DFT results

formula	space group	theory	powder's static d [pm/V]	static d for like polarisations in the best direction [pm/V]
Cs2LiPO4	Cmc21	r2SCAN, static, by perturbation theory	1.13	1.64
MgZnPI	Pna21	r2SCAN, static, by perturbation theory	4.99	7.47
RbAu(IO3)4	P1	r2SCAN, static, by perturbation theory	10.40	19.69